Computed values

Within r²SCAN, SrSiF6 (space group R-3m) is found to have an area-weighted mean surface energy from the Wulff construction of 0.39 J/m², an area fraction of the dominant facet family in the Wulff shape of 75 %, a flatness of the crystal's equilibrium form of 1, an elongation of the equilibrium morphology of 1.94, an ECS sphericity of 0.85 and a formation energy ΔEf for a 5 nm crystallite of -3.769 eV/atom.

Within r²SCAN, Li2PtF6 (space group P312) is found to have an area-weighted mean surface energy from the Wulff construction of 0.35 J/m², an area fraction of the dominant facet family in the Wulff shape of 51 %, a flatness of the crystal's equilibrium form of 1.09, an elongation of the equilibrium morphology of 1, an ECS sphericity of 0.92 and a formation energy ΔEf for a 5 nm crystallite of -2.295 eV/atom.

hexagonal perovskite Ba5Nb4O15 was studied in r²SCAN, where its area-weighted mean surface energy from the Wulff construction equals 0.86 J/m², its area fraction of the dominant facet family in the Wulff shape equals 27 %, its flatness of the crystal's equilibrium form equals 1.34, its elongation of the equilibrium morphology equals 1, its ECS sphericity equals 0.93 and its formation energy ΔEf for a 5 nm crystallite equals -3.110 eV/atom.

NaTa(BO3)2 (space group R-3) was studied in r²SCAN, where its area-weighted mean surface energy from the Wulff construction equals 0.74 J/m², its area fraction of the dominant facet family in the Wulff shape equals 45 % and its elongation of the equilibrium morphology equals 1.